Computed values

the scandium iron boride Sc₃FeB₇ [Cmcm] was studied in r2SCAN meta-GGA, where its bulk modulus B equals 199 GPa. Positive charge carriers (holes) in BaTiGe₂O₇ [C2] was studied in r²SCAN+SOC, where its Seebeck coefficient at 900 K and a carrier concentration of 1e+18 cm⁻³ equals 815 uV/K, its Seebeck coefficient at 900 K and a carrier concentration of 1e+19 cm⁻³ equals 616 uV/K, its Seebeck coefficient at 900 K and a carrier concentration of 1e+20 cm⁻³ equals 418 uV/K and its Seebeck coefficient at 900 K and a carrier concentration of 1e+21 cm⁻³ equals 224 uV/K. Within r²SCAN+U, MnCmO3 [Pnma] is found to have a Mn-projected spin moment magnitude from a calculation with spin-orbit coupling of 3.34 μ_B, a size of the spin moment μS per curium atom with spin-orbit interaction included of 6.20 μ_B and a net spin moment μS from a spin-orbit calculation of 2.84 μB per formula unit. Ag₂In₂SeS₃ [C2] was studied in HSE06+SOC, where its S_undoped(900 K) equals -550 uV/K.